1. Hf2Zr2Pd [No. 12]: r2SCAN meta-GGA energy above the convex hull 81 meV/atom, cohesive energy per atom 5.88 eV per atom, Fermi-level density of states 0.91 per eV per atom, unrenormalized Sommerfeld coefficient γ0 10.70 mJ/(mol K²), calculated density 10.34 g cm⁻³, ΔEf with SOC -0.239 eV per atom
2. RaYbAgSe3 [No. 63]: r2SCAN+rVV10 cohesive energy per atom 4.18 eV per atom, Fermi-level density of states 0.46 per eV per atom, unrenormalized Sommerfeld coefficient γ0 6.48 mJ/(mol K²), calculated density 7.54 g cm⁻³, ΔEf with SOC -1.658 eV per atom
3. Hf4MnFeIr2 [No. 129], superlattice, 2/2 stacking: PBEsol+DMFT electronic heat capacity coefficient 24.888 mJ/(mol K²)
4. Sn4P3 [No. 166]: r2SCAN meta-GGA CV at 50 K 66.5 J/(mol K), CV at 100 K 120.4 J/(mol K), CV at 200 K 156.8 J/(mol K), CV at 298 K 165.9 J/(mol K), CV at 600 K 172.2 J/(mol K), CV at 1000 K 173.6 J/(mol K)